First-principles data

Sc4BSe3 [Cmmm] was studied in r2SCAN+D3(BJ), where its conventional cell volume equals 300.9 Å³, its number of formula units Z equals 2 and its volume per atom equals 18.81 Å³. Within DFT-LDA, NaCuSe [P63/mmc] is found to have a conventional cell volume of 112.7 Å³ and a number of formula units Z of 2. SnFeCa [P4/nmm, tetragonal] was studied in DFT (r2SCAN), where its unit cell volume equals 142.0 Å³ and its number of atoms in the cell equals 6. Within PBE+D3(BJ), ZnPS3 [C2/m] is found to have a unit cell volume (Z = 4) of 386.3 Å³ and a volume per atom of 19.31 Å³.